We ran r²SCAN+rVV10 on melt-quenched amorphous Zn$_{30.9}$In$_{9.2}$Ga$_6$O$_{53.8}$ (remark: a learned potential made the glass) and found that its phonon entropy at 300 K is 2.78 k_B per atom and its E$_{ZPE}$ is 59.5 meV atom⁻¹.
We ran r²SCAN on a-TaSi (atomic ratio Ta:Si = 62:38) (remark: a learned potential made the glass) and found that its phonon entropy at 300 K is 3.79 k_B per atom and its E$_{ZPE}$ is 38.0 meV atom⁻¹.
When melt-quenched amorphous Ta$_{25.6}$Si$_{3.5}$O$_{70.9}$ is calculated with r²SCAN+rVV10 (remark: a learned potential made the glass), the phonon entropy at 300 K is 2.39 k_B per atom and the E$_{ZPE}$ is 74.9 meV atom⁻¹.
When amorphous Hf44Sc44Y12 oxide is calculated with r²SCAN+rVV10 (remark: a learned potential made the glass), the phonon entropy at 300 K is 2.35 k_B per atom and the E$_{ZPE}$ is 66.9 meV atom⁻¹.
When melt-quenched amorphous Si$_{14.8}$Sr$_{14.8}$Al$_{10.4}$O$_{60}$ is calculated with r²SCAN+rVV10 (remark: a learned potential made the glass), the phonon entropy at 300 K is 2.21 k_B per atom and the E$_{ZPE}$ is 83.6 meV atom⁻¹.
We ran r²SCAN+rVV10 on melt-quenched amorphous Sn$_{16.9}$Zn$_{12}$W$_{6.3}$O$_{64.8}$ (remark: a learned potential made the glass) and found that its phonon entropy at 300 K is 2.54 k_B per atom and its E$_{ZPE}$ is 67.8 meV atom⁻¹.
We ran r²SCAN on a-FeCoB (atomic ratio Fe:Co:B = 62:12:26) (remark: a learned potential made the glass) and found that its phonon entropy at 300 K is 2.81 k_B per atom and its E$_{ZPE}$ is 53.0 meV atom⁻¹.
When amorphous Ge47Sb9Se29Te15 is calculated with r²SCAN+rVV10 (remark: a learned potential made the glass), the phonon entropy at 300 K is 5.00 k_B per atom and the E$_{ZPE}$ is 24.8 meV atom⁻¹.
When amorphous Al41Hf34Si25 oxide is calculated with r²SCAN+rVV10 (remark: a learned potential made the glass), the phonon entropy at 300 K is 1.94 k_B per atom and the E$_{ZPE}$ is 86.0 meV atom⁻¹.
We ran r²SCAN on a-FeHfB (atomic ratio Fe:Hf:B = 78:8:14) (remark: a learned potential made the glass) and found that its phonon entropy at 300 K is 3.26 k_B per atom and its E$_{ZPE}$ is 44.2 meV atom⁻¹.
We ran r²SCAN+rVV10 on amorphous Si60C40 at 2.417 g/cm³ (remark: a learned potential made the glass) and found that its phonon entropy at 300 K is 1.59 k_B per atom and its E$_{ZPE}$ is 88.0 meV atom⁻¹.
We ran r²SCAN+rVV10 on melt-quenched amorphous Hf$_{29.3}$Te$_4$O$_{66.7}$ (remark: a learned potential made the glass) and found that its phonon entropy at 300 K is 2.51 k_B per atom and its E$_{ZPE}$ is 66.6 meV atom⁻¹.
We ran r²SCAN+rVV10 on amorphous Ge49Sb18Se33 (remark: a learned potential made the glass) and found that its phonon entropy at 300 K is 4.82 k_B per atom and its E$_{ZPE}$ is 26.1 meV atom⁻¹.
We ran r²SCAN+rVV10 on melt-quenched amorphous Ta$_{23.5}$La$_{3.7}$Al$_{3.4}$O$_{69.4}$ (remark: a learned potential made the glass) and found that its phonon entropy at 300 K is 2.45 k_B per atom and its E$_{ZPE}$ is 71.7 meV atom⁻¹.
When melt-quenched amorphous Ga$_{34.8}$Sn$_{4.3}$O$_{60.9}$ is calculated with r²SCAN+rVV10 (remark: a learned potential made the glass), the phonon entropy at 300 K is 2.29 k_B per atom and the E$_{ZPE}$ is 71.3 meV atom⁻¹.
When melt-quenched amorphous GeTeS (atomic ratio Ge:Te:S = 6:77:17) is calculated with r²SCAN+rVV10 (remark: a learned potential made the glass; the alloy has partly unmixed), the phonon entropy at 300 K is 5.72 k_B per atom and the E$_{ZPE}$ is 21.5 meV atom⁻¹.